Simulation summary

Tl2MoO4 [C2]
functional: r2SCAN meta-GGA
spontaneous electric polarisation (P$_s$): 4.2 μC cm⁻²
switching energy barrier ΔE (upper limit): 9.2 meV atom⁻¹
upper limit on the depth of the polar energy well: 9.2 meV atom⁻¹
E$_{nonpolar}$ − E$_{polar}$: 9.2 meV atom⁻¹

SrNiO$_3$ (strontium nickel oxide) [P6$_3$mc, no. 186]
functional: r2SCAN+U
spontaneous electric polarisation (P$_s$): 22.3 μC cm⁻²
switching energy barrier ΔE (upper limit): 1.6 meV atom⁻¹
upper limit on the depth of the polar energy well: 1.6 meV atom⁻¹
upper bound on the theoretical polarization switching field: 1.4 MV/cm
E$_{nonpolar}$ − E$_{polar}$: 1.6 meV atom⁻¹

ZnTiN2 [Pna21]
functional: r2SCAN meta-GGA
spontaneous electric polarisation (P$_s$): 123 μC cm⁻²
switching energy barrier ΔE (upper limit): 55.3 meV atom⁻¹
upper limit on the depth of the polar energy well: 55.3 meV atom⁻¹
upper bound on the theoretical polarization switching field: 20.4 MV/cm
E$_{nonpolar}$ − E$_{polar}$: 55.3 meV atom⁻¹